DFT results

Q: What does r2SCAN meta-GGA give for monoclinic Ti4TaNbO13 (P2/m, monoclinic)?
A: The unit cell volume is 482.6 Å³, the number of atoms in the cell is 38 and the volume per atom is 12.70 Å³.

Q: What does r2SCAN meta-GGA give for RbSnInF6 (P1) (remark: doubtful)?
A: The unit cell volume (9 atoms) is 156.2 Å³.